- monoclinic Sc5HfN5 (C2/m, No. 12): r2SCAN CIE 1976 lightness 63, a* (CIELAB colour) 4, CIELAB yellow-blue coordinate b* 28, CIELAB chroma C* 28
- monoclinic Ti2Pd2Cu3 (C2/m, No. 12): r2SCAN CIE 1976 lightness 76, a* (CIELAB colour) 1, CIELAB yellow-blue coordinate b* -1, CIELAB chroma C* 1
- tetragonal Ni9Sn2Te (P4/mmm, No. 123): r2SCAN CIE 1976 lightness 82, a* (CIELAB colour) 1, CIELAB yellow-blue coordinate b* 13, CIELAB chroma C* 13
- triclinic Ta4Rh5Ir (P-1, No. 2): r2SCAN CIE 1976 lightness 80, a* (CIELAB colour) 1, CIELAB yellow-blue coordinate b* 0.00, CIELAB chroma C* 1
- cubic LaPt4Bi (F-43m, No. 216): r2SCAN CIE 1976 lightness 78, a* (CIELAB colour) -3, CIELAB yellow-blue coordinate b* -1, CIELAB chroma C* 4
- rhombohedral Ba2Pt6GeAs (R-3m, No. 166): r2SCAN CIE 1976 lightness 75, a* (CIELAB colour) 1, CIELAB yellow-blue coordinate b* 0.00, CIELAB chroma C* 1
- orthorhombic SrMg5Ga2 (Immm, No. 71): r2SCAN CIE 1976 lightness 84, a* (CIELAB colour) 1, CIELAB yellow-blue coordinate b* -2, CIELAB chroma C* 3
- Zn5Ga7 (C2/m): r2SCAN CIE 1976 lightness 96, a* (CIELAB colour) 0.00, CIELAB yellow-blue coordinate b* 0.00, CIELAB chroma C* 0.00
- tetragonal Pd (I4/mmm, No. 139): r2SCAN CIE 1976 lightness 88, a* (CIELAB colour) 2, CIELAB yellow-blue coordinate b* 5, CIELAB chroma C* 5
- Li3Pd4Ga2 (P-3m1): r2SCAN CIE 1976 lightness 85, a* (CIELAB colour) 0.00, CIELAB yellow-blue coordinate b* 13, CIELAB chroma C* 13
- rhombohedral V3Ru4Si (R-3m, No. 166): r2SCAN CIE 1976 lightness 83, a* (CIELAB colour) 0.00, CIELAB yellow-blue coordinate b* 1, CIELAB chroma C* 1
- tetragonal TiMoSn4 (I4/mcm, No. 140): r2SCAN CIE 1976 lightness 75, a* (CIELAB colour) 2, CIELAB yellow-blue coordinate b* 1, CIELAB chroma C* 2
- monoclinic Sr2Pd3Ge2 (C2/m, No. 12): r2SCAN CIE 1976 lightness 74, a* (CIELAB colour) 1, CIELAB yellow-blue coordinate b* 5, CIELAB chroma C* 5
- rhombohedral La2Pd6AlB (R-3m, No. 166): r2SCAN CIE 1976 lightness 75, a* (CIELAB colour) -4, CIELAB yellow-blue coordinate b* 2, CIELAB chroma C* 4
- MnNi8 (I4/mmm): r2SCAN CIE 1976 lightness 84, a* (CIELAB colour) -2, CIELAB yellow-blue coordinate b* 2, CIELAB chroma C* 3
- orthorhombic Sc3Cu4Sn4 (Immm, No. 71): r2SCAN CIE 1976 lightness 78, a* (CIELAB colour) 0.00, CIELAB yellow-blue coordinate b* 0.00, CIELAB chroma C* 0.00